Within LDA, GaCoF6 (R-3, no. 148) is found to have a net magnetic moment μ of 0.50 μ_B/atom.